DFT results

Q: What does DFT (r2SCAN) give for orthorhombic Co5FeSc6 (space group #71)?
A: The worst-axis ρ0λ is 24.6 ×10⁻¹⁶ Ω m².

Task: estimate the DFT (r2SCAN) result for tetragonal Ba5Si2Te (space group #140).
Answer: worst-axis ρ0λ 68.8 ×10⁻¹⁶ Ω m² and degree of spin polarization of the current -1 %

Q: What does DFT (r2SCAN) give for monoclinic N4Sc5Zr (space group #12)?
A: The worst-axis ρ0λ is 53.1 ×10⁻¹⁶ Ω m².

Q: What does DFT (r2SCAN) give for tetragonal Be2ReTa2 (space group #127)?
A: The worst-axis ρ0λ is 26.7 ×10⁻¹⁶ Ω m².

Q: What does DFT (r2SCAN) give for tetragonal BaGa6Rh (space group #123)?
A: The worst-axis ρ0λ is 28.7 ×10⁻¹⁶ Ω m².

Q: What does DFT (r2SCAN) give for trigonal F9KRb3Zn2 (space group #164)?
A: The worst-axis ρ0λ is 189 ×10⁻¹⁶ Ω m² and the degree of spin polarization of the current is -100 %.

Q: What does DFT (r2SCAN) give for rhombohedral Au4InMgSc2 (space group #166)?
A: The worst-axis ρ0λ is 15.9 ×10⁻¹⁶ Ω m².

Task: estimate the r²SCAN+rVV10 result for tetragonal CaCoSi (space group #129).
Answer: worst-axis ρ0λ 17.8 ×10⁻¹⁶ Ω m²

Q: What does DFT (r2SCAN) give for rhombohedral Al6PdSi4Y2 (space group #166)?
A: The worst-axis ρ0λ is 86.1 ×10⁻¹⁶ Ω m².

Q: What does DFT (r2SCAN) give for monoclinic Au7Pd5 (space group #12)?
A: The worst-axis ρ0λ is 16.1 ×10⁻¹⁶ Ω m².

Task: estimate the DFT (r2SCAN) result for tetragonal Al3Ba2Ga4Mg (space group #115).
Answer: worst-axis ρ0λ 51.1 ×10⁻¹⁶ Ω m²

Task: estimate the DFT (r2SCAN) result for tetragonal NiPdSc2 (space group #123).
Answer: worst-axis ρ0λ 7.73 ×10⁻¹⁶ Ω m²